TaW3 in Cmcm
functional: optB88-vdW
enthalpy of formation: -0.09 eV atom⁻¹

SrRhSb in Pnma
functional: DFT (r2SCAN)
enthalpy of formation: -0.82 eV atom⁻¹